First-principles data

[r2SCAN meta-GGA] orthorhombic Sr-Mg-In compound Sr2Mg5In5 (Pmmm, no. 47): ε′(633 nm) = -14, imaginary permittivity ε″ at 633 nm = 19